Calculations on double perovskite Ba2MgTeO6 with r²SCAN yield a ratio of bulk to shear moduli (K/G) of 1.58, a vl of 6.01 km/s, a shear-wave speed cs of 3.52 km/s, an average sound velocity of 3.90 km/s, a θD of 488 K and a theoretical minimum κL of 1.3 W/(m·K).
With r²SCAN, we obtain for stannic pyrophosphate in No. 14 a ratio of bulk to shear moduli (K/G) of 1.15, a vl of 5.27 km/s, a shear-wave speed cs of 3.35 km/s, an average sound velocity of 3.68 km/s, a θD of 459 K and a theoretical minimum κL of 1.2 W/(m·K).
Calculations on CaMg7Zn5 in No. 44 with r²SCAN (remark: metallic, and in good metals electrons carry most of the heat) yield a ratio of bulk to shear moduli (K/G) of 1.48, a vl of 5.24 km/s, a shear-wave speed cs of 3.12 km/s, an average sound velocity of 3.45 km/s, a θD of 383 K and a theoretical minimum κL of 0.89 W/(m·K).
With r²SCAN, we obtain for Ba2Sb2O7 in No. 74 a ratio of bulk to shear moduli (K/G) of 1.82, a vl of 6.13 km/s, a shear-wave speed cs of 3.45 km/s, an average sound velocity of 3.84 km/s, a θD of 465 K and a theoretical minimum κL of 1.2 W/(m·K).
With r²SCAN+U, we obtain for YNi(SO4)(OH)3 in No. 62 a ratio of bulk to shear moduli (K/G) of 1.93, a vl of 6.04 km/s, a shear-wave speed cs of 3.34 km/s, an average sound velocity of 3.73 km/s, a θD of 515 K and a theoretical minimum κL of 1.5 W/(m·K).
Calculations on MgMn2Te4 in No. 227 with r²SCAN+rVV10 (remark: metallic, and in good metals electrons carry most of the heat) yield a ratio of bulk to shear moduli (K/G) of 4.71, a vl of 3.38 km/s, a shear-wave speed cs of 1.37 km/s, an average sound velocity of 1.56 km/s, a θD of 151 K and a theoretical minimum κL of 0.36 W/(m·K).
Calculations on SrMgCr(PO4)2 in No. 2 with r²SCAN+U yield a ratio of bulk to shear moduli (K/G) of 1.86, a vl of 6.36 km/s, a shear-wave speed cs of 3.56 km/s, an average sound velocity of 3.96 km/s, a θD of 517 K and a theoretical minimum κL of 1.4 W/(m·K).
With r²SCAN, we obtain for Co3VSe4 in No. 160 a ratio of bulk to shear moduli (K/G) of 1.67, a vl of 3.55 km/s, a shear-wave speed cs of 2.05 km/s, an average sound velocity of 2.27 km/s, a θD of 246 K and a theoretical minimum κL of 0.56 W/(m·K).